## TaSiC2 (space group P3m1, #156), +0.8% biaxial strain in the (0001) plane
PBEsol results
average volume per atom: 12.3 Å^3/atom

## m-hafnium dioxide, nitrogen at the oxygen position neighboring fluorine in an interstitial position
HSE06 results
remark: N_O–F_i(0) can rearrange into a lower defect; N_O–F_i can rearrange into a lower defect
metastable (-/0) level relative to the valence band maximum: 2.83 eV
metastable (-/0) level's depth below the conduction band minimum: 2.86 eV